Simulation summary

CaNpS3 (Pnma, no. 62) / DFT (r2SCAN) / EFG tensor eigenvalue Vzz for Ca 1.96 ×10²¹ V/m² / Ca-site field-gradient asymmetry parameter 0.78 / magnitude of e²qQ/h at the Ca site 1.94 MHz / highest-frequency Ca NQR line 0.388 MHz
Rb2Li2NpSe4 (C2/m, no. 12) / r2SCAN+rVV10 / EFG tensor eigenvalue Vzz for Rb -2.08 ×10²¹ V/m² / Rb-site field-gradient asymmetry parameter 0.00 / magnitude of e²qQ/h at the Rb site 6.71 MHz / highest-frequency Rb NQR line 3.35 MHz / EFG tensor eigenvalue Vzz for Li -0.038 ×10²¹ V/m² / Li-site field-gradient asymmetry parameter 0.41
Ca5BC4Cl3 (Cmcm, no. 63) / DFT (r2SCAN) / EFG tensor eigenvalue Vzz for B -3.33 ×10²¹ V/m² / B-site field-gradient asymmetry parameter 0.04 / magnitude of e²qQ/h at the B site 3.27 MHz / highest-frequency B NQR line 1.63 MHz
K2NiF4-type dicalcium silicate / DFT (r2SCAN) / EFG tensor eigenvalue Vzz for Ca -1.34 ×10²¹ V/m² / Ca-site field-gradient asymmetry parameter 0.00 / magnitude of e²qQ/h at the Ca site 1.32 MHz / highest-frequency Ca NQR line 0.284 MHz / EFG tensor eigenvalue Vzz for Si -1.93 ×10²¹ V/m² / Si-site field-gradient asymmetry parameter 0.00